Calculated properties

compound & functional & remark & static relative permittivity \\
\hline
amorphous 47.1Al$_{2}$O$_{3}$·27.9TiO$_{2}$·16.2SiO$_{2}$·8.8ZnO & r²SCAN & a learned potential made the glass & 10.498 \\
amorphous 35.1Ta$_{2}$O$_{5}$·36.5GeO$_{2}$·28.4PbO & r²SCAN & a learned potential made the glass & 16.758 \\